Calculated properties

HgGa₂Se₄ (space group P4̄2m, No. 111) by HSE06 hybrid DFT => minimum optical phonon frequency ω_min at the Γ point (imaginary modes negative) 44.85 cm⁻¹
ZrNbRh₆ (space group P6₃/mmc, No. 194) by r2SCAN meta-GGA => average interband ε₂ between 800 and 2500 nm 52
κ-Hf₉Mo₄Co by r2SCAN meta-GGA => N(E_F) with SOC 0.86 per eV per atom
Sc₂V₃O₈ (space group P1̄, No. 2), (010) surface, outermost layer O, subsurface O and ScV by r2SCAN+U => μ_loc (topmost V atoms) 0.67 Bohr magnetons
Y₅SiTe₄ (space group C2/m, No. 12) by r2SCAN+rVV10 => density 5.77 g/cm3, decomposition energy ΔE_d (compound minus competing phases) 5 meV atom⁻¹, atomisation energy per atom 5.17 eV/atom, total DOS at the Fermi energy 0.39 per eV per atom
Na₂ZnSnSeS₃ (space group Cm, No. 8) by DFT (PBEsol) (remark: doubtful) => ε(0) 8
FeCrTeO₆ (space group P4₂nm, No. 102) by r2SCAN+U => maximum atomic magnetic moment μ_max 4.01 Bohr magnetons, magnetisation μ_0M 0.24 T, lowest energy among non-FM spin configurations, referenced to FM -44 meV per magnetic atom
Pt₃B (space group P6₃22, No. 182) by r2SCAN meta-GGA => average volume per atom 14 A^3/atom